CuRhO$_{2}$(01$\bar{1}$2) on top of MgRh$_{2}$O$_{4}$(100)
functional: r²SCAN+rVV10
work of separation: 1.85 J/m2
shortest distance across the interface: 1.93 Å
potential step due to the interface dipole: -0.257 eV